r²SCAN predicts that monoclinic CuAsO<sub>4</sub> (C2/c) has a cell volume (Z = 4) of 323.8 Å³.
HSE06 predicts that delafossite AuAlO<sub>2</sub> (R-3m) has a cell volume (hexagonal axes, Z = 3) of 133.4 Å³.